DFT results

According to r²SCAN+U shifted to the HSE06 gap, Sc2NiGeO6 (#146) has a refractive index at 589 nm (E ⊥ c) of 2.05 and a refractive index for 589 nm light polarised parallel to the c-axis of 2.00.

At the r²SCAN+rVV10 level, CuZnO3H3Cl (#11) shows a mh* (DOS) of 5.1 m0, a NV (300 K) of 2.9e+20 cm^-3 and a VB1–VB2 splitting in the spin channel of the VBM of 0.23 eV.

At the DFT-r2SCAN level, interstitial boron in zinc ruthenium oxide (ZnRuO4) (#13) shows a change in cell volume induced by one extra boron atom of 8.7 Å³ and a ΔM_tot of the cell on adding one B atom of 1.06 μ_B.

According to DFT-HSE06, MnGe5Cl12 (#12) has a max. abs. magnetic moment per Mn atom (within atomic spheres) of 4.51 μ_B.